Computed values

Within DFT (PBEsol), CuNi5Zn2 (I4/mmm) (on the lattice of CuNi5Al2) is found to have a net spin moment of 0.13 μB/atom.

SrAgAl6 (P4/mmm) was studied in PET-OMat-S (machine-learned potential), where its lowest q = 0 optical phonon frequency ν_opt (minus sign if imaginary) equals 40.37 cm-1.

PuCoAc2O8 (P-1) was studied in r²SCAN+U, where its closest Co–O contact distance equals 1.80 Å, its closest Pu–O contact distance equals 1.86 Å and its closest Ac–O contact distance equals 2.45 Å.

Ga3Pt4Ca2Ge (P-4m2) was studied in r2SCAN meta-GGA, where its Ge 4s PDOS per atom integrated over occupied states equals 1.4, its occupied Ge 4s band center relative to the Fermi level equals -9.06 eV, its Ge 4p PDOS per atom integrated over occupied states equals 2.9 and its occupied Ge 4p band center relative to the Fermi level equals -3.90 eV.

Within r²SCAN+rVV10, SrZnSb (C2/m) (at 600 K) is found to have a cubic anharmonic force as a percentage of the harmonic force at classical thermal displacements of 27, a percent of heat-carrying phonon scattering due to four-phonon processes of 13 and a Wigner coherence term as a percentage of total κ_L of 12.

Within DFT (PBEsol), ZnFe6Ge (P4/mmm) is found to have a formation energy of -0.06 eV atom⁻¹.

a tetragonal AlInAs2 (100) [zincblende (110)]/tetragonal BaS3 (001) junction was studied in r²SCAN+rVV10, where its ideal work of separation (W_sep) equals 0.85 J/m2, its minimum interfacial distance equals 2.19 Å and its interface dipole potential equals 0.32 eV.

SnSe2 monolayer contacted by Cu (111) was studied in r²SCAN+rVV10, where its unrelaxed interfacial cleavage energy equals 1.812 J/m2, its height of the monolayer above the substrate surface equals 2.06 Å, its WF of the contact equals 4.960 eV and its ΔE_vac on adding the sheet equals 0.051 eV.